Q: What does PET-OMat corrected by r2SCAN, by thermodynamic integration give for Ba2CaUO6 (No. 14)?
A: The enthalpy of fusion from a DFT-corrected potential is 287 kJ/mol, the volume change on melting (DFT-corrected potential) is 19.0 % and the melting temperature Tm is 2428 K.

Q: What does PET-MAD corrected by r2SCAN, by thermodynamic integration give for Ca5Cu2Cd (No. 140)?
A: The enthalpy of fusion from a DFT-corrected potential is 74.4 kJ/mol, the volume change on melting (DFT-corrected potential) is 5.6 % and the melting temperature Tm is 744 K.

Task: estimate the PET-MAD corrected by r2SCAN, by thermodynamic integration result for K2NiF4-type rubidium tetrafluorozincate (Rb2ZnF4) (No. 139).
Answer: enthalpy of fusion from a DFT-corrected potential 77.0 kJ/mol, volume change on melting (DFT-corrected potential) 24.3 % and melting temperature Tm 839 K
In experiments on it, the melting point is 640 °C, or 913 K.

Q: What does PET-MAD corrected by r2SCAN, by thermodynamic integration give for Pd5In3 (No. 55)?
A: The enthalpy of fusion from a DFT-corrected potential is 118.4 kJ/mol, the volume change on melting (DFT-corrected potential) is 6.1 % and the melting temperature Tm is 1245 K.

Q: What does PET-MAD corrected by r2SCAN, by thermodynamic integration give for Hf5CuSb3 (No. 193)?
A: The enthalpy of fusion from a DFT-corrected potential is 217.8 kJ/mol, the volume change on melting (DFT-corrected potential) is 9.8 % and the melting temperature Tm is 1677 K.